Task: estimate the r²SCAN, harmonic, at constant volume result for O4 Sn1 Ti1 in P4̄2₁m, #113.
Answer: harmonic heat capacity at 298 K by r2SCAN 111.6 J/(mol K)